Simulation summary

Rh(001) on Al-ended LiAlO2(101) (γ-LiAlO2 structure) by r2SCAN+rVV10 with HSE06 band edges -> electron barrier 3.38 eV
PtSi(011) [Pnma] on top of BaAl2Te4(100) [P4/nbm] by r2SCAN+rVV10 with HSE06 band edges (remark: this method failed a lab check: a barrier's change between two metals on one substrate) -> electron barrier 0.579 eV, hole barrier 1.43 eV
InGaP2(001)/Pt5Ga3 interface by r2SCAN with HSE06 band edges (remark: this method failed its lab check) -> electron barrier 0.98 eV, hole barrier 0.75 eV
Si(110)/NiSi interface, with segregated Cl by r2SCAN with HSE06 band edges (remark: this method failed its lab check) -> electron barrier 0.33 eV, hole barrier 0.79 eV
zircon-type ZrSiO4(101) covered by Pt(111) by r2SCAN+rVV10 with HSE06 band edges -> electron barrier 4.11 eV
Ga0.8Sc0.2O1.09N0.27/GaN heterojunction by r2SCAN with hybrid band edges (remark: a learned potential made the glass; this method failed a lab check: barrier for electrons) -> electron barrier 0.529 eV
P6422 TaSi2(10-10) on I-42m Zr3GeO8(101) by r2SCAN+rVV10 with HSE06 band edges (remark: this method failed a lab check: a barrier's change between two metals on one substrate) -> electron barrier 1.19 eV, hole barrier 4.52 eV
PdCoO2(01-15) [R-3m] on top of Mg2Sn(111) [Fm-3m] by r2SCAN+rVV10 with HSE06 band edges (remark: this method failed a lab check: a barrier's change between two metals on one substrate) -> electron barrier 0.150 eV, hole barrier -0.109 eV
CdSe(0001)/Nb3Sn interface by r2SCAN with HSE06 band edges (remark: this method failed its lab check) -> electron barrier -0.35 eV, hole barrier 1.77 eV
P63/mcm Zr5Ge3(0001) on P-3m1 SrMg2Sb2(0001) by r2SCAN+rVV10 with HSE06 band edges (remark: this method failed a lab check: a barrier's change between two metals on one substrate) -> electron barrier 0.09 eV, hole barrier 1.20 eV
Si(111)/Os interface by r2SCAN with HSE06 band edges -> electron barrier 0.557 eV, hole barrier 0.562 eV [lab value: Os on Si: Schottky barrier for electrons 0.7 eV (300 K, n-type, highest reported value)]
HfO2(−111) (baddeleyite type) covered by Tl(0001) by r2SCAN+rVV10 with HSE06 band edges -> electron barrier 1.47 eV
HfO2(001) (baddeleyite type) covered by Ta(110) by r2SCAN+rVV10 with HSE06 band edges -> electron barrier 1.39 eV
P21/m Ir4Si5(001) on P63/mmc YCuO2(10-10) by r2SCAN+rVV10 with HSE06 band edges (remark: this method failed a lab check: a barrier's change between two metals on one substrate) -> electron barrier 1.31 eV, hole barrier 2.61 eV
WSe2 monolayer/Ta2Se by r2SCAN+rVV10 with HSE06 band edges (remark: this method failed a lab check: a barrier's change between two contacts, against spectra) -> electron barrier 0.425 eV, hole barrier 1.32 eV
AlN(0001)/NiAs2 interface by r2SCAN with HSE06 band edges (remark: this method failed its lab check) -> electron barrier 2.11 eV, hole barrier 3.50 eV